- trigonal Sn₃V₂Se₁₀ (space group P3̄m1, no. 164), at p = 2 GPa: PBEsol+DMFT linear specific heat coefficient γ 83.12 mJ/(mol K²)